| crystal | space group | method | result |
|---|---|---|---|
| ZrRu3C | Pm-3m | r2SCAN | electric field gradient Vzz at Zr 0.00 ×10²¹ V/m²; electric field gradient Vzz at Ru -2.70 ×10²¹ V/m²; EFG asymmetry parameter η at the Ru site 0.00; Ru NQCC (absolute value) 30.0 MHz; position of the highest-frequency peak in the ruthenium NQR spectrum 8.99 MHz; electric field gradient Vzz at C 0.00 ×10²¹ V/m² |
| Na2WS4 | I-42m | r²SCAN+rVV10 | electric field gradient Vzz at Na -0.90 ×10²¹ V/m²; EFG asymmetry parameter η at the Na site 0.36; Na NQCC (absolute value) 2.25 MHz; position of the highest-frequency peak in the sodium NQR spectrum 1.15 MHz; electric field gradient Vzz at W -4.98 ×10²¹ V/m²; EFG asymmetry parameter η at the W site 0.00 |
| FeMgO12P4 | C2/c | r²SCAN+U | electric field gradient Vzz at Mg 0.73 ×10²¹ V/m²; EFG asymmetry parameter η at the Mg site 0.24; Mg NQCC (absolute value) 3.53 MHz; position of the highest-frequency peak in the magnesium NQR spectrum 1.05 MHz; electric field gradient Vzz at Fe 16.5 ×10²¹ V/m²; EFG asymmetry parameter η at the Fe site 0.18 |
| AuKSe | Cmcm | r²SCAN+rVV10 | electric field gradient Vzz at K -2.26 ×10²¹ V/m²; EFG asymmetry parameter η at the K site 0.70; K NQCC (absolute value) 3.29 MHz; position of the highest-frequency peak in the potassium NQR spectrum 1.78 MHz; electric field gradient Vzz at Se -27.2 ×10²¹ V/m²; EFG asymmetry parameter η at the Se site 0.00 |